Simulation summary

Ca1 Mo2 O8 Pb1 [No. 82] by r2SCAN meta-GGA => density 5.598 g/cm³, mean distance to the nearest neighbour 1.906 Å, lattice constant a 5.354 Å, lattice constant c 11.74 Å, mean distance from Ca to its 8 nearest neighbours 2.506 Å, mean distance from Pb to its 8 nearest neighbours 2.586 Å
(001) As1 Cu1 In2 Te2 surface [No. 119] by r2SCAN+rVV10 => surface energy 0.41 J/m²
Al4 La2 Pd3 Pt1 [No. 115] by r2SCAN meta-GGA => computed band gap 0.00 eV
Cu2 Mg1 S2 Se2 Si1 [No. 42], v(Se) by r2SCAN with HSE06 band edges => transition level above valence band (+2/0) 0.38 eV, transition level below conduction band (+2/0) 2.03 eV